Ca3AgAl3Ge2 [P-62m]; r2SCAN; bulk elastic modulus: 64 GPa
PbHo2S4 [Pnma]; r2SCAN; n-type DOS effective mass: 4.4 mₑ; conduction-band effective DOS at room temperature: 2.3e+20 cm^-3; energy separation to the next conduction band: 0.00 eV; effective hole mass: 1.9 mₑ; density of states effective mass of holes: 3.1 mₑ; N_v at room temperature: 1.4e+20 cm^-3
ScCaS2 [R-3m]; mBEEF; ΔH_f: -2.14 eV per atom
MgCaBa4 [P4/mmm]; r2SCAN; G-modulus: 6.7 GPa; Young's modulus of elasticity: 16.7 GPa; ν: 0.25; crystal density: 3.11 g/cm3; K: 10.9 GPa; universal anisotropy factor A_U: 1.6